PBEsol run on Rh5Ag (space group Cmmm) finished: volume of the conventional unit cell (Z = 2) = 168.1 Å³
r²SCAN run on La6Ni2Ru (space group P21/c, #14) finished: cell volume V = 534.6 Å³, number of formula units Z = 2, volume per atom = 29.70 Å³
r2SCAN+U+rVV10 run on AuCrF7 (space group P21, #4) finished: volume of the conventional unit cell = 227.7 Å³, number of atoms in the cell = 18
HSE06 run on BaNiS3 (space group P63/mmc, #194) finished: volume of the conventional unit cell (Z = 2) = 216.8 Å³
r²SCAN run on NaTl2ScBr6 (space group Fm-3m, #225) finished: unit cell volume (Z = 4) = 1287 Å³
r²SCAN run on K2BaMo2O8 (space group R-3m) finished: volume of the unit cell (hexagonal axes) = 667.5 Å³, number of formula units Z = 3, volume per atom = 17.12 Å³
BEEF-vdW run on Zr4STe7 (space group P3m1, #156) finished: cell volume V = 382.7 Å³, number of formula units Z = 1, volume per atom = 31.89 Å³
MACE-MPA-0 (machine-learned potential) run on RhCo (space group Imma, #74) finished: unit cell volume (Z = 8) = 206.9 Å³, volume per atom = 12.93 Å³
r2SCAN+U+rVV10 run on KBaCrCl6 (space group P-31c, #163) finished: unit cell volume = 524.5 Å³, number of formula units Z = 2
PBE run on TmNi2Be3 (space group P6/mmm, #191) finished: cell volume V = 72.30 Å³, number of atoms in the cell = 6, volume per atom = 12.05 Å³
r²SCAN run on Rb2K2AgAuSb2 (space group Pm, #6) finished: cell volume V (Z = 2) = 577.2 Å³, volume per atom = 36.07 Å³
PBE run on TiWMoAl (space group F-43m, #216) finished: cell volume V = 252.0 Å³, number of formula units Z = 4
optB86b-vdW run on cubic Laves phase GdFe2 finished: unit-cell volume = 375.1 Å³, number of atoms in the cell = 24
r2SCAN+rVV10 run on Tl3MnSb2Se6 (space group C2/m) finished: unit-cell volume (Z = 2) = 633.6 Å³
PBEsol run on TiSi2C3 (space group I-4m2, #119) finished: unit cell volume (Z = 2) = 134.2 Å³, volume per atom = 11.18 Å³
rVV10 run on SnGe3Se3Te (space group Pm, #6) finished: unit cell volume = 220.1 Å³, number of formula units Z = 1